First-principles data

Q: What does r²SCAN+rVV10 give for SrLiSeI (R$\bar{3}$m)?
A: The calculated smallest direct gap including spin–orbit coupling (SOC) is 3.78 eV.

Task: estimate the r²SCAN with HSE06 band edges result for a lithium-on-mercury substitution in HgMg$_{2}$S$_{3}$ (Fdd2) (growth conditions most conducive to defect formation).
Answer: defect formation energy ΔH$_{D}$,q (q = +1, E$_{F}$ = E$_{V}$) 0.47 eV, defect formation energy ΔH$_{D}$,q (q = 0, E$_{F}$ = E$_{V}$) 1.07 eV and defect formation energy ΔH$_{D}$,q (q = -1, E$_{F}$ = E$_{V}$) 1.73 eV

Task: estimate the HSE06 result for the AlGaAs$_{2}$ (112) [zincblende (110)]/SiGe (110) heterojunction, coincidence cell 2 (remark: not checked against measurements).
Answer: valence band discontinuity ΔE$_{v}$ (positive if higher in AlGaAs$_{2}$) -0.60 eV and conduction band discontinuity ΔE$_{c}$ (positive if higher in AlGaAs$_{2}$) 0.14 eV

Q: What does r²SCAN+rVV10 with HSE06 band edges give for Cd on Te's site in MgCd4Te5 (I-4m2) (site 2c at 0 0.5 0.25, in the growth that favours it most) (remark: further charges may be stable)?
A: The defect formation energy at mid-gap is 2.11 eV.

Task: estimate the r2SCAN result for Nb$_{2}$BSe (P6$_{3}$/mmc).
Answer: shear modulus μ 112 GPa and modulus of elasticity 277 GPa

Task: estimate the DD-r²SCANH result for Ca3B2N4 (Cmce).
Answer: calculated band-gap energy 4.6 eV

Q: What does HISS give for LuY$_{2}$Mg$_{3}$N$_{3}$O$_{3}$ (C2/m)?
A: The calculated E$_{g}$^dir is 2.765 eV and the hole effective mass (harmonic mean over directions) is 0.378 m₀.

Q: What does r2SCAN give for CdPt$_{2}$Th$_{2}$ (P4/mbm)?
A: The formation energy is -1.1 eV/atom.

Task: estimate the r2SCAN result for Pd$_{5}$Se$_{8}$ (F$\bar{4}$3m).
Answer: calculated band-gap energy 0.0 eV

Q: What does r²SCAN with spin–orbit coupling give for n-type carriers in Hf$_{2}$Se$_{3}$S$_{3}$ (Pm) (remark: The undoped crystal's own electrons and holes change the coefficient by 10 μV/K or more up to 10¹⁹ per cm³ at 900 K, and the second set's often at heavier doping and lower temperature too. Those values hang on the gap, and on giving electrons and holes the same relaxation time. r2SCAN usually makes a gap too narrow. HSE06 gives these bands a gap of 1.21 eV)?
A: The largest ratio of power factor to scattering time at 300 K is 26 ×10¹⁰ W/(m K² s), the largest ratio of power factor to scattering time at 600 K is 60 ×10¹⁰ W/(m K² s) and the largest ratio of power factor to scattering time at 900 K is 88 ×10¹⁰ W/(m K² s).

Q: What does r²SCAN+U give for Co$_{3}$Sr$_{3}$O$_{8}$ (Cm)?
A: The volume is 12 A^3/atom.

Task: estimate the r2SCAN result for PdNi$_{3}$Ca$_{2}$Sb$_{4}$ (P$\bar{4}$m2).
Answer: ⟨V$_{Bader}$⟩(Ca) 14.4 Å³, ⟨V$_{Bader}$⟩(Ni) 16.3 Å³, ⟨V$_{Bader}$⟩(Pd) 21.2 Å³ and ⟨V$_{Bader}$⟩(Sb) 26.2 Å³

Q: What does HSE06 give for a complex of a sulfur-on-arsenic substitution and a magnesium-on-gallium substitution in zincblende gallium(III) arsenide (F$\bar{4}$3m)?
A: The E$_{b}$ (E$_{F}$ at the VBM, positive means attraction) is 0.83 eV, the E$_{b}$ (E$_{F}$ at midgap, positive means attraction) is 0.83 eV, the E$_{b}$ (E$_{F}$ at the CBM, positive means attraction) is 0.83 eV and the E$_{b}$ (neutral pair from neutral constituents, positive means attraction) is 2.18 eV.

Task: estimate the r2SCAN result for Pd$_{2}$YF$_{8}$ (C2/m).
Answer: V$_{zz}$ at the Y nucleus 4.54 ×10²¹ V/m² and Y-site field-gradient asymmetry parameter 0.16

Q: What does r²SCAN+rVV10 with HSE06 band edges give for P-6m2 NbN(10-10) on P63mc AlN(10-10) (remark: this method failed a lab check: a barrier's change between two metals on one substrate)?
A: The n-SBH is 3.73 eV and the p-SBH is 1.91 eV.

Q: What does r²SCAN+rVV10 give for GePS (Pnna)?
A: The frequency of the highest phonon mode is 434 cm^-1, the mean phonon frequency is 247 cm^-1, the θ$_{D}$ (from mean phonon frequency) is 474 K, the maximum phonon gap is 56 cm^-1, the ZPVE is 45.9 meV atom⁻¹ and the specific heat c$_{v}$ at 298 K is 0.480 J/(g K).